Simulation summary

PBEsol+DMFT at 600 K, paramagnetic predicts that Mn2O3 (manganese(III) oxide) in C2/c (double counting: following, kelvin: 600) has a DMFT spectral gap in the paramagnetic state of 1.4 eV, a largest long-lived local moment along one axis in paramagnetic DMFT of 3.9 μB and a largest single-axis instantaneous local moment from dynamical mean-field theory of 3.97 μB. In experiments on Mn2O3 (ζ, perovskite, P-1), the band gap is 0.45 eV (direct). r²SCAN gives OsRh in P-6m2 a net magnetization of 0.00 μB/atom. r²SCAN predicts that La2NiGe2 in C2/m has an E_form of -0.80 eV per atom. r2SCAN+rVV10 gives SrP in P-62m a net magnetization of 0.00 μB/atom. HSE06 predicts that Li3YPdBi2 in R3m has a theoretical band gap of 0.21 eV. PET-OMAD-S (machine-learned potential) predicts that zinc-blende CuCl in F-43m has an E_form of -0.41 eV per atom. Measurements on it find a formation enthalpy of -137.2 kJ/mol. GW (G₀W₀@PBEsol) predicts that CuH in P63mc (+2% biaxial strain in the (10-10) plane, other dimensions held) has a theoretical band gap of 0.91 eV. r²SCAN gives MnVF6 in P21/c an E_form of -3.07 eV per atom. r2SCAN+rVV10 predicts that PbPdF6 in R-3 has a G of 10 GPa and a modulus of elasticity in tension of 27 GPa. r2SCAN+D4 predicts that Th2CTeSe in P3m1 has an average volume per atom of 28.6 Å3/atom. HSE06 gives LiTlSe in Pnma a theoretical minimum direct energy gap of 1.87 eV, a ρ of 6.83 g/cm³ and an energy relative to competing phases of 58 meV per atom. GGA-PBEsol predicts that AlBP2 in P-4m2 (biaxial ε∥ = -0.75%, (110) plane) (remark: without LO-TO splitting) has a highest optical phonon frequency at Γ of 672 cm-1.